Calculated properties

crystal	space group	functional	result
TiWO4	P2/m	r2SCAN+U	unit cell volume 198.7 Å³; number of formula units Z 3; volume per atom 11.04 Å³
rhombohedral Bi4S3	R-3m	rev-vdW-DF2	unit cell volume (hexagonal axes, Z = 6) 1194 Å³
W5Cu	P4/mmm	r2SCAN+rVV10	unit cell volume (6 atoms) 90.63 Å³
Ir7Al	Fm-3m	PET-MAD-S 1.6 (machine-learned potential)	unit cell volume 451.3 Å³; number of atoms in the cell 32
tetragonal Be3Li2S4	P-4m2	DFT-r2SCAN	unit cell volume 126.7 Å³; number of formula units Z 1
orthorhombic AuSr2	Pnnm	DFT-r2SCAN	unit cell volume 249.3 Å³; number of atoms in the cell 6; volume per atom 41.55 Å³
LuBC2	Pbam	DFT-r2SCAN	unit cell volume (Z = 4) 154.2 Å³
γ-Ge3N4	Fd-3m	r2SCAN+D3(BJ)-ATM	unit cell volume (Z = 8) 551.0 Å³
monoclinic ZnCuS2	C2/m	DFT-PBEsol	unit cell volume 129.1 Å³; number of atoms in the cell 8
wurtzite mercury sulfide	P6_3mc	Stillinger-Weber (force field)	unit cell volume 100.5 Å³; number of atoms in the cell 4; volume per atom 25.13 Å³
AgNbSe3	Cmcm	PET-OMAD-S (machine-learned potential)	unit cell volume (Z = 4) 410.7 Å³; volume per atom 20.54 Å³
Na2LiTiCl6	P-3m1	SevenNet-0 (machine-learned potential)	unit cell volume 266.9 Å³; number of atoms in the cell 10
tetragonal Fe4NiTe4	I4/m	DFT-r2SCAN	unit cell volume (18 atoms) 358.6 Å³; volume per atom 19.92 Å³
rhombohedral In4SbAs3Sn4S4	R3m	PET-OMat-S (machine-learned potential)	unit cell volume (hexagonal axes) 1416 Å³; number of formula units Z 3
tetragonal Co9Cu2O11	I-4m2	r2SCAN+U	unit cell volume (Z = 2) 516.1 Å³
orthorhombic Mg2Ba2SiGe	Pmc2_1	MACE-MPA-0 (machine-learned potential)	unit cell volume 343.2 Å³; number of formula units Z 2
trigonal Hf2N2S	P-3m1	r2SCAN+rVV10	unit cell volume 70.60 Å³; number of atoms in the cell 5
orthorhombic FeV5	Cmmm	DFT-PBEsol	unit cell volume (12 atoms) 147.4 Å³
tetragonal AgAu3	I4/mmm	optB86b-vdW	unit cell volume 138.9 Å³; number of atoms in the cell 8
tetragonal InCs2F5	P4/mmm	DFT-HSE06	unit cell volume 194.8 Å³; number of atoms in the cell 8
Li5V3O8	P212121	r2SCAN+U	unit cell volume (64 atoms) 551.0 Å³
orthorhombic Pb2Au2Cu2Zr3	Amm2	DFT-PBEsol	unit cell volume (Z = 2) 342.5 Å³
orthorhombic WTiTlO5F	Ima2	DFT-r2SCAN	unit cell volume (36 atoms) 545.0 Å³
orthorhombic Pd3Ti2	Cmcm	DFT-PBEsol	unit cell volume (Z = 4) 301.0 Å³